Calculated properties

| formula | space group | system | functional | result |
|---|---|---|---|---|
| triclinic V$_2$O$_3$F$_3$ | P1 | molybdenum substitutional on vanadium ($\mathrm{Mo_{V}}$) (site 1 of 4), 1 out of 12 | DFT-HSE06 | theoretical energy gap between occupied and unoccupied states 2.808 eV; net spin magnetization integrated over the cell 7 μB; maximum local spin moment 0.807 μB |
| BiNbO4 | P-1 | Au substituting for Nb (site 1 of 2), 1 in 4 | HSE03 | theoretical energy gap between occupied and unoccupied states 1.761 eV |
| rhombohedral Ga$_3$AlN$_3$P | R3m | oxygen substitutional on nitrogen (ON), 1 out of 12 | r²SCAN+D4 | theoretical energy gap between occupied and unoccupied states 0.000 eV |
| Cd3Hg4STe6 | P1 | In substituting for Hg (site 2 of 4), 1 in 8 | DFT-PBEsol | theoretical energy gap between occupied and unoccupied states 0.000 eV |
| GeSi7 | Pmn21 | neutral Ge vacancy, 32-atom cell | DFT-HSE06 | theoretical energy gap between occupied and unoccupied states 0.000 eV |
| orthorhombic Ag$_3$PSe$_4$ | Pmn2$_1$ | silicon substitutional on selenium (SiSe) (site 1 of 3), with 12.5% silicon | TASK | theoretical energy gap between occupied and unoccupied states 0.000 eV |
| tetragonal LiSrBi | P4/nmm | zinc substitutional on lithium (ZnLi), 1 out of 8 | r²SCAN+SOC | theoretical energy gap between occupied and unoccupied states 0.000 eV |
| monoclinic ordered WS$_{0.25}$Te$_{1.75}$ | Cm | neutral native sulfur interstitial ($\mathrm{S_{i}}$), supercell of 24 atoms | rVV10 | theoretical energy gap between occupied and unoccupied states 0.145 eV |
| hexagonal Bi$_2$Ge$_3$O$_9$ | P6$_3$/m | tungsten substitutional on bismuth (WBi), 1 out of 4 | sX-LDA | theoretical energy gap between occupied and unoccupied states 2.176 eV; net spin magnetization integrated over the cell 3 μB; maximum local spin moment 2.414 μB |
| BaCdOSe | P63mc | neutral Cd interstitial, 32-atom cell | RS-DDH | theoretical energy gap between occupied and unoccupied states 1.469 eV |
| tetragonal SrCuF$_4$ | I4/mcm | manganese substitutional on copper (MnCu), 1 out of 4 | DFT-HSE06 | theoretical energy gap between occupied and unoccupied states 2.809 eV; net spin magnetization integrated over the cell 8 μB; maximum local spin moment 4.630 μB |
| orthorhombic selenium monosulfide | P2$_1$2$_1$2$_1$ | arsenic substitutional on sulfur (AsS) (site 2 of 2), 1 out of 16 | DD-r²SCANH | theoretical energy gap between occupied and unoccupied states 1.274 eV; net spin magnetization integrated over the cell 1 μB; maximum local spin moment 0.305 μB |
| cubic VWMoMn | F$\bar{4}$3m | niobium substitutional on vanadium ($\mathrm{Nb_{V}}$), 1 out of 8 | rSCAN | theoretical energy gap between occupied and unoccupied states 0.000 eV |
| tetragonal barium zirconium oxide | I4/mcm | silicon substitutional on oxygen (SiO) (4-fold site), 1 out of 24 | revM11 | theoretical energy gap between occupied and unoccupied states 6.820 eV; net spin magnetization integrated over the cell 2 μB; maximum local spin moment 0.531 μB |
| rhombohedral CsYIn$_2$Cl$_6$ | R3 | zinc substitutional on indium (ZnIn) (site 2 of 2), 1 out of 6 | DFT-HSE06 | theoretical energy gap between occupied and unoccupied states 1.143 eV; net spin magnetization integrated over the cell 1 μB; maximum local spin moment 0.354 μB |
| trigonal InGa$_2$PAs$_2$ | P3m1 | neutral indium monovacancy (VIn) (site 1 of 2), supercell of 36 atoms | DFT-HSE06 | theoretical energy gap between occupied and unoccupied states 0.000 eV; maximum local spin moment 0.101 μB |
| monoclinic NaCu$_2$H$_2$Se$_2$O$_{10}$ | C2/m | neutral hydrogen monovacancy (VH), supercell of 34 atoms | revPBE0 | theoretical energy gap between occupied and unoccupied states 1.272 eV; net spin magnetization integrated over the cell 1 μB; maximum local spin moment 0.584 μB |
| Cd2SSe | R3m | neutral Cd vacancy (site 2 of 8), 48-atom cell | DFT-HSE06 | theoretical energy gap between occupied and unoccupied states 0.000 eV; maximum local spin moment 0.029 μB |
| monoclinic ordered Si$_{0.5}$Sn$_{0.5}$ | Pm | - | DFT-PBEsol | theoretical energy gap between occupied and unoccupied states 0.000 eV |
| rhombohedral SnSi$_6$ | R3m | gallium substitutional on silicon (GaSi) (site 7 of 12), with 2.08% gallium | BEEF-vdW | theoretical energy gap between occupied and unoccupied states 0.000 eV |
| rhombohedral InGa$_5$Sb$_6$ | R3 | neutral gallium monovacancy (VGa) (site 2 of 3), supercell of 24 atoms | SCAN+rVV10 | theoretical energy gap between occupied and unoccupied states 0.000 eV |
| monoclinic Ga$_7$N$_4$P$_3$ | Cm | - | OFR2 | theoretical energy gap between occupied and unoccupied states 0.000 eV |
| monoclinic UPd2S4 | #15 | - | DFT-r2SCAN | theoretical energy gap between occupied and unoccupied states 0.626 eV |
| reidite (zirconium(IV) silicate) | - | cobalt substitutional on silicon (CoSi), 1 out of 4 | evGW0@r²SCAN | theoretical energy gap between occupied and unoccupied states 2.806 eV |